At the r2SCAN meta-GGA level, In$_{3}$MgBa$_{2}$ (Cm) shows an absorption of a small sphere in water (400 to 700 nm) of 15 μm²/μm³ and an absorption of a small sphere in water (700 to 1350 nm) of 4.3 μm²/μm³.
According to r2SCAN meta-GGA, Ga$_{2}$ZnSrS$_{5}$ (P1) has a formation energy of -1.22 eV per atom.
At the DFT-LDA level, CuAg$_{2}$SbSe$_{4}$ (I$\bar{4}$) shows a volume of 24.5 Å³ per atom.
At the r2SCAN meta-GGA level, Au$_{15}$AgMg$_{4}$ (P4/mmm) shows an electrons per atom (filled shells, Ag 4d) of 9.9, a band centre from the Fermi level (filled shells, Ag 4d) of -4.60 eV, an electrons per atom (filled shells, Au 5d) of 9.8 and a band centre from the Fermi level (filled shells, Au 5d) of -4.75 eV.
At the r2SCAN meta-GGA level, ThCa$_{2}$S$_{4}$ (Cmmm) shows a mean electronic relative permittivity of 4.505 and a long-wavelength refractive index (mean over directions) of 2.122.
At the r²SCAN + SOC level, holes in Mg6TiO8 (Fm-3m) shows a highest power factor over relaxation time (300 K) of 34 ×10¹⁰ W/(m K² s), a highest power factor over relaxation time (600 K) of 51 ×10¹⁰ W/(m K² s) and a highest power factor over relaxation time (900 K) of 56 ×10¹⁰ W/(m K² s).
At the DFT-LDA level, GeSc$_{2}$Te$_{4}$ (R$\bar{3}$m) shows a formation energy of -0.90 eV per atom.
At the r2SCAN meta-GGA level, ordered ScHf$_{0.25}$Zr$_{0.75}$ (C2/m) shows a mean Bader charge (Sc) of 0.99 e, a mean Bader charge (Hf) of -1.47 e and a mean Bader charge (Zr) of -0.83 e.